Computed values

- tetragonal Hf2O8SiTi (I-4m2): AM05 cell volume (Z = 2) 272.2 Å³
- tetragonal AlLa2O6Ru (P4/mmm): SevenNet-l3i5 (machine-learned potential) unit cell volume 119.2 Å³, number of atoms in the cell 10
- RuIr3Si8 (Cmmm): PBEsol volume of the unit cell 363.9 Å³, number of atoms in the cell 24
- hexagonal CuDyGe (P63mc): HSE06+D3 cell volume V (6 atoms) 106.4 Å³
- orthorhombic La3Ni3PtSc (Pmm2): r2SCAN unit cell volume 174.3 Å³, number of atoms in the cell 8, volume per atom 21.79 Å³
- tetragonal MnO4Rb3 (I-42m): r2SCAN volume of the unit cell 332.6 Å³, number of formula units Z 2
- tetragonal ReTa2 (I4/mmm): PBEsol unit cell volume (6 atoms) 98.84 Å³
- tetragonal Pt6SbY (P4/mmm): MACE-MPA-0 (machine-learned potential) unit cell volume 138.4 Å³, number of atoms in the cell 8
- hexagonal GeNi7 (P-6m2): LDA unit cell volume 82.61 Å³, number of atoms in the cell 8
- rhombohedral NNp2Sb (R-3m): MACE-MPA-0 (machine-learned potential) unit cell volume (hexagonal axes) 241.9 Å³, number of atoms in the cell 12, volume per atom 20.16 Å³
- FePt4Co3 (P-4m2): EAM (force field) unit cell volume 102.9 Å³, number of formula units Z 1
- cubic Li3Sn (Fm-3m): HSE06 unit cell volume (16 atoms) 278.8 Å³
- orthorhombic PdY2 (Pnma): PBEsol unit cell volume (Z = 4) 293.4 Å³
- orthorhombic As2B2In5P5 (Imm2): GFN1-xTB (tight binding) unit-cell volume (Z = 2) 623.1 Å³
- monoclinic Co2Mg3Sc2 (C2/m): PBEsol conventional cell volume 253.1 Å³, number of formula units Z 2, volume per atom 18.08 Å³
- monoclinic CeNaPb2S4 (P2/m): r2SCAN+rVV10 cell volume (Z = 1) 202.1 Å³, volume per atom 25.26 Å³